[r²SCAN] Na3Mn2S4 (C2, #5): density ρ = 2.45 g cm⁻³, energy relative to competing phases = 99 meV/atom, atomization energy per atom = 3.50 eV/atom, DOS(E_F) = 0.20 per eV per atom
[PBE+U] GdCo9Cd2 (R-3m, #166): highest spin moment of any atom = 7.040 μ_B
[r2SCAN+rVV10] Ga4GeS4 (Pa-3, #205): min. optical phonon freq. (Γ point) = 65 cm-1, highest zone-centre vibrational frequency including the LO shift = 376 cm-1, Pekar factor 1/ε_∞ − 1/ε_0 = 0.0430
[r2SCAN+rVV10] Na3WO3N (Pmn21): computed bandgap energy = 3.80 eV
[r²SCAN] Cd3(BO3)2 (Pnnm, #58): magnetization M = 0.00 μB per atom
[r2SCANh] rhombohedral BaTiO3: computed smallest direct band-gap energy E_g,dir = 4.12 eV, density ρ = 5.99 g cm⁻³, energy relative to competing phases = -40 meV/atom; vs lab value: BaTiO3 (P4mm): smallest direct gap 3.05 eV (298 K, optical absorption), density 6 g/cm³ (300 K)
[r²SCAN] hexagonal BaZrSe3 (P63/mmc): formation energy = -1.88 eV/atom
[r2SCAN+rVV10] KCaCO3F, (11-20)-oriented slab, roughly 8 angstroms thick: electron affinity (EA) = 1.51 eV
[PBE] LiTaO3 (R-3c) (remark: doubtful): m_e* = 0.64 m_0
[r²SCAN] MgGa2S4 (I-4, #82): computed smallest direct band-gap energy E_g,dir = 3.36 eV
[PBE] NdHg3 (Pm-3m, #221): density ρ = 11.87 g cm⁻³, energy relative to competing phases = 48 meV/atom, DOS(E_F) = 1.08 per eV per atom
[PET-MAD-S 1.6+D3(BJ) (machine-learned potential)] Mg3STe2 (I-4m2, #119): volume per atom = 29.1 Å³ per atom